We ran r2SCAN on α-ZrF₄ and found that its energy above hull is 0.0 meV/atom, its cohesive energy is 5.89 eV/atom and its density is 4.58 g/cm³. In experiments on ZrF4 (C2/c), the cohesive energy is 5.85 eV per atom (heats of formation) and the density is 4.66 g/cm³ (X-ray).
When Sc₄BiSbN in Cmcm is calculated with r2SCAN, the field gradient Vzz (Bi) is -4.24 ×10²¹ V/m², the field gradient's asymmetry (Bi) is 0.26, the quadrupole coupling size (Bi) is 43.3 MHz, the highest NQR line (Bi) is 7.18 MHz, the field gradient Vzz (Sb) is -3.10 ×10²¹ V/m² and the field gradient's asymmetry (Sb) is 0.14.
When p-type carriers in ferroelectric CsH₂PO₄ is calculated with HSE06+SOC (remark: The holes are so heavy that they may hop rather than move in bands, which the calculation assumes), the Seebeck coefficient at 600 K (doping 1e+18 per cm³) is 800 μV/K, the Seebeck coefficient at 600 K (doping 1e+19 per cm³) is 601 μV/K, the Seebeck coefficient at 600 K (doping 1e+20 per cm³) is 402 μV/K and the Seebeck coefficient at 600 K (doping 1e+21 per cm³) is 202 μV/K.
We ran r2SCAN+rVV10 shifted to the HSE06 gap on C₄₂H₂₄N₄ in P-1 and found that its refractive index at 589 nm (at 17° from c) is 2.14, its refractive index at 589 nm (at 16° from a) is 1.54 and its refractive index at 589 nm (at 26° from b) is 2.17.
We ran r2SCAN+rVV10 with HSE06 band edges on Sr on the Ag site in CsAgHfTe₃ in P2₁/m (under the most favorable growth conditions for the defect) and found that its formation energy with Fermi level in mid gap is 2.25 eV.
We ran r2SCAN on K₄BN₂Cl in C2/m and found that its magnetic moment is 0.00 μB per atom.
We ran HSE06 on LiBi₂NbO₆ in R3 and found that its formation energy is -1.90 eV per atom.
We ran r2SCAN+U on K2NiF4-type Sr₂MnO₄ (temperature: 300) and found that its share of the heat-carrying phonons' scattering that is by four-phonon collisions at 300 K by the Boltzmann equation in r2SCAN+U is 6.0 % and its free path beyond which half of the heat is carried at 300 K by the Boltzmann equation in r2SCAN+U is 44.9 nm.
We ran r2SCAN+rVV10 on La₆MnSb₁₅ in Imm2 and found that its states at Fermi level with spin-orbit coupling is 0.29 per eV per atom.
We ran r2SCAN+rVV10 on Mn2HfTe4 in C2/m and found that its mean Bader charge (Mn) is 0.96 e, its mean Bader charge (Hf) is 1.79 e and its mean Bader charge (Te) is -0.93 e.
We ran r2SCAN on Ta₁₄NbRh in Cmmm and found that its absorption of a small sphere in water (400 to 700 nm) is 16 μm²/μm³ and its absorption of a small sphere in water (700 to 1350 nm) is 4.3 μm²/μm³.
When F-43m GaAs(100) with a P-3m1 MgI₂(01-11) overlayer, lattice match 4 is calculated with r2SCAN+rVV10, the work of separation is 0.325 J/m², the shortest distance across is 2.61 Å and the interface dipole is 0.192 eV.
When Mn2Ag13Bi6O18 in R3m (far pair) is calculated with SevenNet-l3i5 (machine-learned potential) (remark: doubtful), the interaction energy of the pair (negative for attraction) is 0.272 eV.
When SO₂Cl₂ in Fdd2 is calculated with r2SCAN+rVV10, the nearest neighbours (S–O) is 1.42 Å and the nearest neighbours (S–Cl) is 2.01 Å.
When VPd₂ in Immm is calculated with r2SCAN, the rms displacement along one axis at 298 K (V) is 0.072 Å and the rms displacement along one axis at 298 K (Pd) is 0.068 Å.
We ran LDA on NaLiZrSe₃ in C2/m and found that its electron effective mass is 0.59 electron masses.